DFT results

[r2SCAN with spin–orbit coupling] Sr3Lu4O9 in #155, holes in the valence band (remark: The holes are so heavy that they may hop rather than move in bands, which the calculation assumes): Seebeck coefficient α for a doping density of 1e+18/cm³ at 900 K = 849 μV K⁻¹, Seebeck coefficient α for a doping density of 1e+19/cm³ at 900 K = 651 μV K⁻¹, Seebeck coefficient α for a doping density of 1e+20/cm³ at 900 K = 453 μV K⁻¹, Seebeck coefficient α for a doping density of 1e+21/cm³ at 900 K = 257 μV K⁻¹
[HSE06 with spin–orbit coupling] Bi4GeTe6S in P-3m1, electrons: Seebeck coefficient α for a doping density of 1e+19/cm³ at 900 K = -80 μV K⁻¹, Seebeck coefficient α for a doping density of 1e+20/cm³ at 900 K = -120 μV K⁻¹
[HSE06 with spin–orbit coupling] K2Se2O7 in #15, holes in the valence band (remark: The holes are so heavy that they may hop rather than move in bands, which the calculation assumes): Seebeck coefficient α for a doping density of 1e+18/cm³ at 900 K = 868 μV K⁻¹, Seebeck coefficient α for a doping density of 1e+19/cm³ at 900 K = 669 μV K⁻¹, Seebeck coefficient α for a doping density of 1e+20/cm³ at 900 K = 471 μV K⁻¹, Seebeck coefficient α for a doping density of 1e+21/cm³ at 900 K = 272 μV K⁻¹
[r2SCAN with spin–orbit coupling] GeAsTe3 in #162, holes in the valence band (remark: The undoped crystal's own electrons and holes change the coefficient by 10 μV/K or more up to 10¹⁹ per cm³ at 600 K and up to 10²⁰ at 900 K, and the second set's often at heavier doping and lower temperature too. Those values, of which some even have their sign reversed, hang on the gap, and on giving electrons and holes the same relaxation time. r2SCAN usually makes a gap too narrow. HSE06 gives these bands a gap of 0.53 eV): Seebeck coefficient α for a doping density of 1e+18/cm³ at 900 K = -73 μV K⁻¹, Seebeck coefficient α for a doping density of 1e+19/cm³ at 900 K = 98 μV K⁻¹, Seebeck coefficient α for a doping density of 1e+20/cm³ at 900 K = 254 μV K⁻¹, Seebeck coefficient α for a doping density of 1e+21/cm³ at 900 K = 92 μV K⁻¹
[r2SCAN with spin–orbit coupling] β-Bi2O3, holes in the valence band (remark: The holes are so heavy that they may hop rather than move in bands, which the calculation assumes): Seebeck coefficient α for a doping density of 1e+18/cm³ at 900 K = 857 μV K⁻¹, Seebeck coefficient α for a doping density of 1e+19/cm³ at 900 K = 658 μV K⁻¹, Seebeck coefficient α for a doping density of 1e+20/cm³ at 900 K = 460 μV K⁻¹, Seebeck coefficient α for a doping density of 1e+21/cm³ at 900 K = 262 μV K⁻¹
[r2SCAN with spin–orbit coupling] CaMg2CrN4 in #31, holes in the valence band: Seebeck coefficient α for a doping density of 1e+18/cm³ at 900 K = 840 μV K⁻¹, Seebeck coefficient α for a doping density of 1e+19/cm³ at 900 K = 642 μV K⁻¹, Seebeck coefficient α for a doping density of 1e+20/cm³ at 900 K = 444 μV K⁻¹, Seebeck coefficient α for a doping density of 1e+21/cm³ at 900 K = 247 μV K⁻¹
[HSE06 with spin–orbit coupling] Ga3AsTeSe2 in #8, holes in the valence band: Seebeck coefficient α for a doping density of 1e+18/cm³ at 900 K = 542 μV K⁻¹, Seebeck coefficient α for a doping density of 1e+19/cm³ at 900 K = 408 μV K⁻¹, Seebeck coefficient α for a doping density of 1e+20/cm³ at 900 K = 220 μV K⁻¹, Seebeck coefficient α for a doping density of 1e+21/cm³ at 900 K = 74 μV K⁻¹
[HSE06 with spin–orbit coupling] NaLiSe in #62, conduction-band electrons: Seebeck coefficient α for a doping density of 1e+18/cm³ at 900 K = -458 μV K⁻¹, Seebeck coefficient α for a doping density of 1e+19/cm³ at 900 K = -265 μV K⁻¹, Seebeck coefficient α for a doping density of 1e+20/cm³ at 900 K = -102 μV K⁻¹
[r2SCAN with spin–orbit coupling] C6H4BaN2O5 in #2, holes in the valence band: Seebeck coefficient α for a doping density of 1e+18/cm³ at 900 K = 796 μV K⁻¹, Seebeck coefficient α for a doping density of 1e+19/cm³ at 900 K = 598 μV K⁻¹, Seebeck coefficient α for a doping density of 1e+20/cm³ at 900 K = 399 μV K⁻¹, Seebeck coefficient α for a doping density of 1e+21/cm³ at 900 K = 199 μV K⁻¹
[HSE06 with spin–orbit coupling] zinc-blende BP in F-43m, electrons: Seebeck coefficient α for a doping density of 1e+18/cm³ at 900 K = -671 μV K⁻¹, Seebeck coefficient α for a doping density of 1e+19/cm³ at 900 K = -473 μV K⁻¹, Seebeck coefficient α for a doping density of 1e+20/cm³ at 900 K = -278 μV K⁻¹, Seebeck coefficient α for a doping density of 1e+21/cm³ at 900 K = -113 μV K⁻¹
[HSE06 with spin–orbit coupling] Zr2TeS3 in C2/m, electrons: Seebeck coefficient α for a doping density of 1e+18/cm³ at 900 K = 130 μV K⁻¹, Seebeck coefficient α for a doping density of 1e+19/cm³ at 900 K = 53 μV K⁻¹, Seebeck coefficient α for a doping density of 1e+20/cm³ at 900 K = -285 μV K⁻¹, Seebeck coefficient α for a doping density of 1e+21/cm³ at 900 K = -159 μV K⁻¹
[HSE06 with spin–orbit coupling] La2Zr2O7 in Fd-3m, electrons: Seebeck coefficient α for a doping density of 1e+18/cm³ at 900 K = -653 μV K⁻¹, Seebeck coefficient α for a doping density of 1e+19/cm³ at 900 K = -455 μV K⁻¹, Seebeck coefficient α for a doping density of 1e+20/cm³ at 900 K = -264 μV K⁻¹, Seebeck coefficient α for a doping density of 1e+21/cm³ at 900 K = -110 μV K⁻¹
[HSE06 with spin–orbit coupling] Nb2Rh2InSb in #122, conduction-band electrons: Seebeck coefficient α for a doping density of 1e+18/cm³ at 900 K = -436 μV K⁻¹, Seebeck coefficient α for a doping density of 1e+19/cm³ at 900 K = -421 μV K⁻¹, Seebeck coefficient α for a doping density of 1e+20/cm³ at 900 K = -236 μV K⁻¹, Seebeck coefficient α for a doping density of 1e+21/cm³ at 900 K = -103 μV K⁻¹
[HSE06 with spin–orbit coupling] Ba3CrO6 in #36, holes in the valence band: Seebeck coefficient α for a doping density of 1e+18/cm³ at 900 K = 740 μV K⁻¹, Seebeck coefficient α for a doping density of 1e+19/cm³ at 900 K = 542 μV K⁻¹, Seebeck coefficient α for a doping density of 1e+20/cm³ at 900 K = 342 μV K⁻¹, Seebeck coefficient α for a doping density of 1e+21/cm³ at 900 K = 138 μV K⁻¹
[HSE06 with spin–orbit coupling] VO(PO4) in P4/n, holes: Seebeck coefficient α for a doping density of 1e+18/cm³ at 900 K = 764 μV K⁻¹, Seebeck coefficient α for a doping density of 1e+19/cm³ at 900 K = 565 μV K⁻¹, Seebeck coefficient α for a doping density of 1e+20/cm³ at 900 K = 369 μV K⁻¹, Seebeck coefficient α for a doping density of 1e+21/cm³ at 900 K = 186 μV K⁻¹
[r2SCAN with spin–orbit coupling] ZnO in #186, holes in the valence band (remark: The undoped crystal's own electrons and holes change the coefficient by 10 μV/K or more up to 10¹⁸ per cm³ at 900 K, and the second set's often at heavier doping and lower temperature too. Those values hang on the gap, and on giving electrons and holes the same relaxation time. r2SCAN usually makes a gap too narrow. HSE06 gives these bands a gap of 2.45 eV): Seebeck coefficient α for a doping density of 1e+18/cm³ at 900 K = 752 μV K⁻¹, Seebeck coefficient α for a doping density of 1e+19/cm³ at 900 K = 602 μV K⁻¹, Seebeck coefficient α for a doping density of 1e+20/cm³ at 900 K = 405 μV K⁻¹, Seebeck coefficient α for a doping density of 1e+21/cm³ at 900 K = 214 μV K⁻¹